DFT results

Crystal, Symmetry, Method, Result
Hf9Re4Co, "P63/mmc, #194", r²SCAN, volume of the unit cell 533.1 Å³; number of atoms in the cell 28
CuHfP2, "P4/nmm, #129", r²SCAN, volume of the unit cell (Z = 2) 118.2 Å³; volume per atom 14.78 Å³
CsPa2Br8, P-1, r2SCAN+rVV10, volume of the unit cell (11 atoms) 437.8 Å³
Ta10W6PdSe2, "I4/mmm, #139", r²SCAN, volume of the unit cell 667.7 Å³; number of formula units Z 2
Ag7CoSb8S8, "P1, #1", r2SCAN+rVV10, volume of the unit cell (24 atoms) 616.1 Å³; volume per atom 25.67 Å³
Zr2V3IrGa2, "Imm2, #44", PBEsol, volume of the unit cell (Z = 2) 248.5 Å³
HfSiO4, "Cmmm, #65", SevenNet-l3i5 (machine-learned potential), volume of the unit cell 124.1 Å³; number of atoms in the cell 12
CaCu3Si2Ge2O12, "C2/m, #12", B3LYP, volume of the unit cell (Z = 2) 363.2 Å³; volume per atom 9.080 Å³
C13H13F2IN2, "P-1, #2", r2SCAN+rVV10, volume of the unit cell 625.6 Å³; number of atoms in the cell 62
Os2BeSi, Fm-3m, PBE, volume of the unit cell 191.7 Å³; number of atoms in the cell 16
pyrite-type PtSb2, "Pa-3, #205", rev-vdW-DF2, volume of the unit cell (12 atoms) 286.5 Å³
NaLi2AcSb2, "P-3m1, #164", PBEsol, volume of the unit cell 151.0 Å³; number of atoms in the cell 6
chalcopyrite CdGeP2, I-42d, PET-MAD-S 1.6+D3(BJ) (machine-learned potential), volume of the unit cell (Z = 4) 354.3 Å³
Ti6Zn2C, "P-62m, #189", r2SCAN+SOC, volume of the unit cell 132.5 Å³; number of formula units Z 1; volume per atom 14.72 Å³
Ge2H6O2S, Cmcm, HSE06+D3, volume of the unit cell (Z = 4) 634.8 Å³
In3Cu5O4, "C2/m, #12", PBE, volume of the unit cell 409.5 Å³; number of atoms in the cell 24